amorphous gallium-germanium-selenium (21 at.% Ga, 39 at.% Ge and 40 at.% Se); r2SCAN with HSE06's shift (remark: a learned potential made the glass); refractive index at 1550 nm: 3.848
amorphous germanium-antimony-tellurium-selenium (16 at.% Ge, 7 at.% Sb, 7 at.% Te and 70 at.% Se); r2SCAN with HSE06's shift (remark: a learned potential made the glass); refractive index at 1550 nm: 2.709
amorphous germanium-tellurium-sulfur (26 at.% Ge, 16 at.% Te and 58 at.% S); r2SCAN with HSE06's shift (remark: a learned potential made the glass); refractive index at 1550 nm: 2.363
amorphous germanium-arsenic-selenium (25 at.% Ge, 44 at.% As and 31 at.% Se); r2SCAN with HSE06's shift (remark: a learned potential made the glass); refractive index at 1550 nm: 3.473
amorphous germanium-antimony-tellurium (13 at.% Ge, 33 at.% Sb and 54 at.% Te); r2SCAN with HSE06's shift (remark: a learned potential made the glass); refractive index at 1550 nm: 5.160
amorphous arsenic-antimony-tellurium (32 at.% As, 31 at.% Sb and 37 at.% Te); r2SCAN with HSE06's shift (remark: a learned potential made the glass); refractive index at 1550 nm: 5.084